HfTiVSi₂Ge [Pmmn]
functional: PET-OMat-S (machine-learned potential)
unit cell volume: 187.7 Å³
number of atoms in the cell: 12
volume per atom: 15.64 Å³

PtAgZn₆ [P6̄m2]
functional: DFT (PBEsol)
volume of the conventional unit cell: 112.8 Å³
number of atoms in the cell: 8

Au₂PCl [R3m]
functional: r2SCAN meta-GGA
unit cell volume (hexagonal axes, Z = 3): 269.2 Å³

gallium antimonide (GaSb) [Cmc2₁]
functional: r2SCAN+D3(BJ)-ATM
conventional cell volume: 227.5 Å³
number of formula units Z: 4
volume per atom: 28.44 Å³

TlAgF₃ [Pm3̄m]
functional: r2SCAN meta-GGA
unit cell volume (Z = 1): 82.05 Å³
volume per atom: 16.41 Å³

ordered CdSe₀.₆Te₀.₄ [Immm]
functional: WC
cell volume V (20 atoms): 487.4 Å³

TiSiC₂ [P6₃mc]
functional: DFT (PBE)
cell volume V (8 atoms): 94.82 Å³

PbBeSnTe₃ [Imm2]
functional: DFT (PBEsol)
cell volume V: 331.5 Å³
number of formula units Z: 2

BaAg₂AlTe₄ [I4̄2m]
functional: PET-MAD-S 1.6 (machine-learned potential)
unit cell volume: 509.9 Å³
number of formula units Z: 2

TaNb3Au2 [Amm2]
functional: HISS
volume of the conventional unit cell: 209.2 Å³
number of formula units Z: 2

PtCu₃ [Pm3̄m]
functional: DFT (PBEsol)
cell volume: 49.32 Å³
number of atoms in the cell: 4

NiAl₄ [C2/m]
functional: PET-OMat-S (machine-learned potential)
unit cell volume: 147.3 Å³
number of formula units Z: 2

Pd₅Ag₂As [I4/mmm]
functional: MACE-MPA-0 (machine-learned potential)
remark: doubtful: it relaxed to a cell whose proportions differ from the given one's by over 8%
volume of the conventional unit cell (16 atoms): 256.5 Å³
volume per atom: 16.03 Å³

Hf8Pd [I4/mmm]
functional: DFT (PBEsol)
volume of the conventional unit cell (18 atoms): 370.5 Å³

copper disulfide (CuS₂) [Pnnm]
functional: r2SCAN meta-GGA
cell volume: 98.10 Å³
number of formula units Z: 2
volume per atom: 16.35 Å³

Ga₂Al₂GeO₈ [C2/m]
functional: DFT (PBEsol)
cell volume (26 atoms): 268.6 Å³